DFT results

According to DFT-PBEsol, SnSi3O8 [C2] has a formation energy of -2.50 eV per atom.
According to DFT (r2SCAN), CaYSbS [R3m] has a cell volume per atom of 27.0 Å³ per atom.
At the DFT (r2SCAN) level, cubic Ti₂IrPd [Fm3̄m] shows a dNN(Ti–Ir) of 2.71 Å and a dNN(Ti–Pd) of 2.71 Å.
At the DFT (r2SCAN) level, orthorhombic SrAgAl₂ [Cmcm] shows an absorptive part ε2 of the interband dielectric function averaged from 800 to 2500 nm of 26.
At the DFT (r2SCAN) level, Tm3Ru2Ge3 [Cmcm] shows an ε2^inter(3 eV) of 13 and an ε2^inter(5 eV) of 8.1.
According to DFT (r2SCAN), Ni4Pd11CdSe2 [P4/mmm] has a computed energy band gap of 0.00 eV.
According to DFT (r2SCAN), monoclinic Sr₂P₇Br [P2₁/m] has an effective mass of electrons of 0.67 m0.
According to DFT (r2SCAN), NaCu(CO3)2 [R-3] has a computed minimum direct energy gap of 1.20 eV.
At the DFT (r2SCAN) level, monoclinic Ti₃GaC [C2/m] shows an absorption cross section per unit volume of a small sphere in water from 400 to 700 nm of 14 μm²/μm³ and an absorption cross section per unit volume of a small sphere in water from 700 to 1350 nm of 6.5 μm²/μm³.
At the DFT (r2SCAN) level, rhombohedral Rb₄CaPu₃O₈ [R3̄m] shows an absolute local spin moment on Pu including SOC of 3.97 μ_B and a total spin magnetization with SOC of 13.54 μB per formula unit.
According to r²SCAN and r²SCAN+rVV10, tetragonal Sr₄CaTe₅ [I4/mmm] has a high-frequency relative permittivity of 5.48, an ionic contribution to the dielectric constant of 5.31, a real part of the refractive index of 2.34, a birefringence magnitude of 0.002, a normal-incidence reflectance below the band gap of 0.161 and an electronic polarizability volume of 51.6 Å³ per formula unit.
At the r²SCAN+rVV10 level, ZrO₂-Bi₂O₃-TiO₂ glass (22.7 mol% Bi₂O₃ and 16 mol% TiO₂, balance ZrO₂) (remark: a learned potential made the glass) shows a Cahill-Pohl lower limit to the thermal conductivity at 300 K of 0.77 W/mK, a Cahill–Pohl κ_min in the high-temperature limit of 0.83 W/mK, a longitudinal acoustic (LA) sound velocity vLA of 4.24 km s⁻¹ and a transverse sound speed cT of 2.27 km s⁻¹.
According to DFT (r2SCAN), SrCaPdPt [Amm2] has a cell volume per atom of 24.8 Å³ per atom.
According to DFT (r2SCAN), monoclinic Sc₃Ni₇P₄ [C2/m] has an elastic constant C44 of 109 GPa, an elastic constant C55 of 89.1 GPa, an elastic constant C66 of 108 GPa, an elastic constant C15 of -7.2 GPa, an elastic constant C25 of -3.4 GPa and an elastic constant C35 of 9.3 GPa.
At the r²SCAN+rVV10 level, Ba2GeTe4 [Ama2] shows a bulk modulus K of 23 GPa.
According to r²SCAN+rVV10, monoclinic ZrW₂O₈ [C2/m] has a root mean square displacement (RMSD) of Zr along the crystallographic a axis at 298 K of 0.091 Å, an rms displacement of Zr along the b axis at 298 K of 0.074 Å, an rms displacement of Zr along c at 298 K of 0.107 Å, a root mean square displacement (RMSD) of W along the crystallographic a axis at 298 K of 0.094 Å, an rms displacement of W along the b axis at 298 K of 0.074 Å and an rms displacement of W along c at 298 K of 0.091 Å.
According to r²SCAN+DMFT at 600 K with a fixed double counting, paramagnetic, hexagonal Zr₂FeN [P6₃/mmc] (double counting: fixed, bands: r2scan, kelvin: 600) has a paramagnetic DMFT band gap of 0.0 eV.
According to DFT (r2SCAN), orthorhombic Sc₆Ir₅Ag [Immm] has a formation energy of -0.98 eV per atom.
At the PET-OMat-S (machine-learned potential) level, V2AgO6 [P-1] shows a G_VRH of 24.31 GPa, an E_Hill of 60.91 GPa, a ν (Hill average) of 0.253, a polycrystalline longitudinal elastic wave velocity vl of 4.354 km s⁻¹, a transverse acoustic velocity vT in polycrystalline form of 2.505 km s⁻¹ and a ΘD (elastic) of 339.2 K.
At the DFT (r2SCAN) level, NiCu4Zn4 [I4/mmm] shows a principal EFG component Vzz at the Ni site of 1.96 ×10²¹ V/m², a quadrupole asymmetry parameter for nickel of 0.00, a Ni NQCC (absolute value) of 7.67 MHz, a highest-frequency Ni NQR line of 3.84 MHz, a principal EFG component Vzz at the Cu site of -1.98 ×10²¹ V/m² and a quadrupole asymmetry parameter for copper of 0.55.
At the r²SCAN with HSE06 band edges level, In on Mo's site in Bi3InMo2O12 [C2/c] shows a (2-/3-) CTL above the VBM of 1.26 eV and a (2-/3-) CTL below the CBM of 2.70 eV.
According to DFT (r2SCAN), tetragonal ScNiAu₂ [I4̄m2] has an ε2^inter(3 eV) of 17 and an ε2^inter(5 eV) of 6.7.
According to r²SCAN+rVV10 shifted to the HSE06 gap, InSnF3 [Cmcm] has a refractive index in the long-wavelength limit of 2.12, a high-frequency relative permittivity of 4.50, a n(589 nm) of 2.31, a long-wavelength Δn of 0.217, a birefringence Δn at 589 nm of 0.426 and an energy at which direct absorption first reaches 1 per micrometre of 2.52 eV.
At the HSE06+D3(BJ) level, Hg2Ga2S3Se [R3m] shows a computed energy band gap of 0.55 eV.
At the DD-RSH-CAM level, F-site O (OF) in tetragonal BaSrCu₂Se₂F₂ [P4mm] shows a (0/-) CTL above the VBM of 0.10 eV and a (0/-) CTL below the CBM of 3.35 eV.
At the hybrid DFT (HSE06) level, monoclinic ScO₂ [C2/m] (-1.2% (001) biaxial strain) (remark: doubtful: the k-points may have missed a band edge, or a crossing of bands) shows an effective mass of electrons of 1.37 m0.
According to DFT (r2SCAN), Ti₂GaC MAX phase(101̄0) (top layer Ti₂Ga, then 2 C) has a surface energy σ of 2.63 J m⁻².
At the hybrid DFT (HSE06) level, tetragonal CsRb₂TcO₄ [I4̄] (remark: doubtful: two programs disagree under PBEsol) shows a mean distance to the closest neighbouring atom of 2.203 Å and a mean Tc-site bond distance (CN = 4) of 1.799 Å.
At the HISS+SOC level, monoclinic Cs₂ThSnS₄ [P2/m] shows an effective mass of electrons of 0.59 m0.
According to DFT (r2SCAN), hexagonal Pd₆Ge₂As [P6̄2m] has a ħω_p (intraband, unscreened) of 4.39 eV, a minimum principal-axis bare plasma energy ħω_p,min of 4.29 eV, a lowest plasmon energy ħω_pl of 16.27 eV, a plasmonic FOM (−Re ε/Im ε) at 633 nm of 0.08, an absorptance averaged over the solar spectrum in the opaque limit of 42 % and a luminous transmittance of a 10 nm thick film of 20 %.
According to r²SCAN+rVV10, monoclinic CsKWS₄ [P2₁/m] has a computed minimum direct energy gap of 2.32 eV and a computed Eg (with SOC) of 2.29 eV.
According to DFT-PBEsol, monoclinic Na₂HgSnSe₂S₂ [C2] has a hole conductivity effective mass (directional harmonic mean) of 0.532 m0, a G_VRH of 6.62 GPa, an E_Hill of 18.26 GPa, a highest Γ-point phonon frequency of the simulation cell of 330.5 cm⁻¹, a formation energy referenced to the I4̄ phases of Na₂HgSnSe₄ and Na₂HgSnS₄ of 1.749 meV atom⁻¹ and a ν (Hill average) of 0.379.